[DFT-r2SCAN] CeNiScSe3 (Cmcm): avg. Bader charge (Ce) = 1.72 e, avg. Bader charge (Ni) = 0.10 e, avg. Bader charge (Sc) = 1.73 e, avg. Bader charge (Se) = -1.18 e